{"formula": "Na2Sc2TiSn3O12", "sg": "No. 146", "xc": "DFT (r2SCAN)", "volume of the conventional unit cell (hexagonal axes) [Å³]": 706.8, "number of atoms in the cell": 60}
{"formula": "barium iridium rhodium boride BaIrRhB2", "sg": "No. 22", "xc": "DFT (PBEsol)", "remark": "doubtful: it relaxed to a cell whose proportions differ from the given one's by over 8%", "cell volume (20 atoms) [Å³]": 341.9, "volume per atom [Å³]": 17.10}
{"formula": "Mo-Ir-Rh compound Mo2IrRh", "sg": "No. 123", "xc": "MS2", "volume of the unit cell (4 atoms) [Å³]": 58.04, "volume per atom [Å³]": 14.51}
{"formula": "sodium aluminum germanide NaAl2Ge", "sg": "No. 63", "xc": "DFT (r2SCAN)", "unit cell volume (16 atoms) [Å³]": 315.5, "volume per atom [Å³]": 19.72}
{"formula": "bismuth copper indium oxide Bi2CuInO6", "sg": "No. 2", "xc": "r2SCAN+rVV10", "cell volume (40 atoms) [Å³]": 524.4}
{"formula": "Pa-Al compound Pa3Al", "sg": "No. 139", "xc": "DFT (r2SCAN)", "unit-cell volume [Å³]": 182.0, "number of atoms in the cell": 8}
{"formula": "strontium calcium palladium oxide SrCa6Pd3O12", "sg": "No. 1", "xc": "DFT (r2SCAN)", "volume of the unit cell (22 atoms) [Å³]": 283.4}
{"formula": "Pb3HfTi2O9", "sg": "Cmmm", "xc": "DFT-LDA", "volume of the unit cell (Z = 2) [Å³]": 372.0, "volume per atom [Å³]": 12.40}
{"formula": "ScGaCr2O6", "sg": "R3", "xc": "r2SCAN+U", "unit cell volume (hexagonal axes) [Å³]": 305.1, "number of atoms in the cell": 30}
{"formula": "Ga4AsN3", "sg": "No. 215", "xc": "PET-OMAD-S (machine-learned potential)", "unit cell volume [Å³]": 110.7, "number of formula units Z": 1}
{"formula": "In3SiCN3", "sg": "No. 6", "xc": "DFT (r2SCAN)", "cell volume V (Z = 1) [Å³]": 111.7}
{"formula": "barium calcium ruthenium oxide BaCaRu2O6", "sg": "No. 156", "xc": "DFT (PBEsol)", "unit-cell volume [Å³]": 138.4, "number of formula units Z": 1}
{"formula": "Nb-W compound NbW7", "sg": "No. 123", "xc": "DFT (r2SCAN)", "unit cell volume (8 atoms) [Å³]": 128.9}
{"formula": "ferric arsenate", "sg": "No. 63", "xc": "r2SCAN+U", "unit cell volume [Å³]": 280.3, "number of formula units Z": 4}
{"formula": "Ba3Cu6Si2Ge", "sg": "No. 12", "xc": "DFT (PBEsol)", "cell volume [Å³]": 500.6, "number of formula units Z": 2, "volume per atom [Å³]": 20.86}
{"formula": "Ti3GeO8", "sg": "P-4m2", "xc": "PET-OMAD-S (machine-learned potential)", "volume of the unit cell (12 atoms) [Å³]": 134.3}